| formula | symmetry | functional | result |
|---|---|---|---|
| BaSrIrO4 | I4mm | DFT (PBEsol) | conventional cell volume (14 atoms) 200.7 Å³; volume per atom 14.34 Å³ |
| Cr6InSi | Pm-3 | DFT (PBEsol) | volume of the unit cell (8 atoms) 98.20 Å³ |
| ZnAc2O4 | I4/mmm | SG4 | unit cell volume 204.0 Å³; number of atoms in the cell 14; volume per atom 14.57 Å³ |
| C22F14 | P21/c | HSE06+D3 | cell volume (Z = 2) 809.0 Å³ |
| Na3Bi | Fm-3m | DFT (r2SCAN) | conventional cell volume (16 atoms) 440.0 Å³ |
| SrPdAu4 | P-6m2, No. 187 | r2SCAN+SOC | volume of the conventional unit cell 123.1 Å³; number of atoms in the cell 6 |
| Dy3Ni13B2 | P6/mmm, No. 191 | DFT (r2SCAN) | unit cell volume (Z = 1) 223.9 Å³ |
| Cd2PbS3 | P-3m1, No. 164 | MACE-MPA-0 (machine-learned potential) | cell volume (Z = 1) 136.3 Å³; volume per atom 22.72 Å³ |
| hafnium titanate | I-4m2, No. 119 | DFT-LDA | volume of the conventional unit cell 147.4 Å³; number of atoms in the cell 12; volume per atom 12.29 Å³ |
| CdAu2SiTe4 | I-42m, No. 121 | r2SCAN+rVV10 | unit cell volume (16 atoms) 485.8 Å³ |
| bismuthinite (bismuth(III) sulfide) | - | DFT (r2SCAN) | unit cell volume (Z = 4) 521.2 Å³ |
| Pb4SeS2Te | C2/m | HSEsol | volume of the unit cell (16 atoms) 449.5 Å³ |
| HfZrV6N8 | Fmmm, No. 69 | DFT (PBEsol) | unit cell volume 599.3 Å³; number of formula units Z 4; volume per atom 9.364 Å³ |
| Fe4PbSi3 | R3, No. 146 | DFT-LDA | cell volume (hexagonal axes, 24 atoms) 294.4 Å³ |
| Hf2ZrTi2N5 | I4/mmm, No. 139 | DFT (r2SCAN) | conventional cell volume 219.6 Å³; number of formula units Z 2 |
| Cs2AgAuCl6 | I4/mmm | DFT (r2SCAN) | unit-cell volume 591.8 Å³; number of formula units Z 2 |